Computed values

[SevenNet-0 (machine-learned potential)] NiZn2Cu4 (R3m, no. 160): shear modulus (VRH average) = 32.68 GPa, aggregate Young's modulus Y (VRH) = 90.60 GPa, C11 = 183.9 GPa, C12 = 116.0 GPa, C13 = 98.18 GPa, C33 = 200.0 GPa
[HSE06+SOC] Li7Sn2 (Cmmm, no. 65), mobile holes (h⁺): 300 K Seebeck coefficient when doped to 1e+18 carriers per cubic centimeter = -8 μV/K, 300 K Seebeck coefficient when doped to 1e+19 carriers per cubic centimeter = -8 μV/K, 300 K Seebeck coefficient when doped to 1e+20 carriers per cubic centimeter = -8 μV/K, 300 K Seebeck coefficient when doped to 1e+21 carriers per cubic centimeter = 0 μV/K
[DFT (r2SCAN)] Zr6VSb2 (P-62m, no. 189): V-projected spin moment magnitude from a calculation with spin-orbit coupling = 1.33 μ_B
[DFT (r2SCAN)] Zr5Rh6Zn (Immm, no. 71): maximum ρλ over the transport axes = 19.9 ×10⁻¹⁶ Ω m²
[r2SCAN+rVV10] Cr2IrSe5 (C2/c, no. 15): ρ = 7.75 g/cm3, E_compound − E_competing phases = 154 meV per atom, cohesive energy (E_coh) = 4.10 eV/atom, total DOS at the Fermi energy = 0.40 per eV per atom
[G0W0 from r2SCAN] alpha-PbF2 (Pnma), start: r²SCAN: G0W0-corrected r2SCAN minimum direct band gap = 7.10 eV, offset of the smallest direct gap above the band gap in G0W0 starting from r2SCAN = 0.26 eV [lab value: PbF2 (CaF2 type, Fm-3m): band gap 5.0 eV (approximate)]
[PBEsol+SOC] LaMg2AuSn (I4mm, no. 107): high-energy cut-off of the phonon spectrum = 36 meV
[DFT (r2SCAN)] Y2Ir3Si4 (Cmce, no. 64): reflectivity at 450 nm = 40 %, reflectivity at 550 nm = 44 %, reflectivity at 633 nm = 49 %, reflectivity at 650 nm = 51 %